{"compound": "Ba3Bi2O5Se", "space_group": "P4/mmm, tetragonal", "method": "GW (G0W0 from HSE06)", "calculated bandgap [eV]": 0.91}
{"compound": "RbSbO2", "space_group": "C2/c, monoclinic", "system": "(001) surface plane, 4.7 Å thick film", "method": "BEEF-vdW", "calculated bandgap [eV]": 2.59}